DFT results

- AgBiS2 (space group Fd-3m): HSE06 cell volume V 1435 Å³, number of formula units Z 16